HSE06 hybrid DFT predicts that La$_4$YGa$_5$ (P4/mmm, tetragonal) has a density of states within about 0.2 eV of the Fermi energy of 0.354 states/eV per atom.
HSE06 hybrid DFT gives CaCd$_4$O$_5$ (I4/m, tetragonal) a theoretical energy band gap of 1.6 eV.